Computed values

ClCsF2 (Pnnm, No. 58)
functional: HSE06 hybrid DFT
calculated least direct gap: 5.81 eV
calculated band gap with spin-orbit coupling: 5.73 eV

BaAg2AuIn intermetallic (Imm2, No. 44)
functional: r2SCAN meta-GGA
plasma frequency: 4.88 eV
rms Fermi velocity: 8.01 ×10⁵ m/s
resistivity times mean free path: 17.0 ×10⁻¹⁶ Ω m²
lowest plasma frequency: 4.01 eV
highest plasma frequency: 5.34 eV
resistivity times mean free path along best axis: 14.4 ×10⁻¹⁶ Ω m²

copper magnesium indium sulfide (CuMg2InS4) (I-42m, No. 121)
functional: r2SCAN meta-GGA
field gradient Vzz (S): 7.48 ×10²¹ V/m²
field gradient's asymmetry (S): 0.27
quadrupole coupling size (S): 12.6 MHz
highest NQR line (S): 6.35 MHz

BaSiAs3 (P1)
functional: r2SCAN+rVV10
elastic constant (C24): 6.8 GPa
elastic constant (C25): 2.8 GPa
elastic constant (C26): -4.2 GPa
elastic constant (C34): 2.6 GPa
elastic constant (C35): -1.4 GPa
elastic constant (C36): -1.0 GPa

K2Cd(CN)4 (Fd-3m)
functional: HSE06+D3
energy of formation: 0.0 eV per atom

Ba5Si3F (I4/mcm)
functional: r2SCAN meta-GGA
bulk modulus: 30 GPa

SrPt2Al3 (C2/m)
functional: r2SCAN meta-GGA
colour CIELAB (L*): 85
colour CIELAB (a*): -3
colour CIELAB (b*): 19
colour CIELAB (C*): 19

WMoS4 (Cmm2), sheet, 2 layers
functional: r2SCAN+D3(BJ)
cleavage energy: 0.4 J/m²